{"compound": "rhombohedral neodymium aluminate", "method": "MACE-MPA-0 (machine-learned potential)", "volume of the unit cell (hexagonal axes) [Å³]": 326.0, "number of atoms in the cell": 30, "volume per atom [Å³]": 10.87}